First-principles data

crystal; symmetry; theory; result
La2Ti3VO10; I-4m2, tetragonal; r2SCAN; cell volume (32 atoms) 371.2 Å³
BaNb2O6; Amm2, orthorhombic; r2SCAN; "cell volume 258.7 Å³; number of atoms in the cell 18"